DFT results

At the rev-vdW-DF2 level, monoclinic VHf$_2$SSe$_5$ (Cm) shows a unit-cell volume (18 atoms) of 407.6 Å³.

According to r²SCAN+rVV10, rhombohedral ZrSnW$_2$N$_6$ (R3) has a conventional cell volume (hexagonal axes) of 351.9 Å³ and a number of atoms in the cell of 30.

At the r²SCAN+rVV10 level, tetragonal Ga$_2$S$_2$Te (I4$_1$md) shows a unit cell volume (Z = 4) of 505.5 Å³ and a volume per atom of 25.27 Å³.

At the Stillinger-Weber (force field) level, monoclinic CdHg$_2$ZnTe$_3$S (Pm) shows a unit cell volume of 238.8 Å³ and a number of atoms in the cell of 8.

According to DFT-PBEsol, rhombohedral BaPdAlIn (R3m) has a unit-cell volume (hexagonal axes) of 315.3 Å³, a number of formula units Z of 3 and a volume per atom of 26.28 Å³.

According to DFT-r2SCAN, cubic Na$_2$In$_3$ (P4$_1$32) has a volume of the unit cell of 579.4 Å³ and a number of atoms in the cell of 20.

According to r²SCAN+rVV10, K2HgTe2 (I-42d) has a cell volume (Z = 4) of 725.6 Å³ and a volume per atom of 36.28 Å³.

According to DFT-r2SCAN, monoclinic C$_{13}$H$_{11}$Br$_2$N$_2$Sb (Cm) has a unit cell volume of 757.1 Å³ and a number of formula units Z of 2.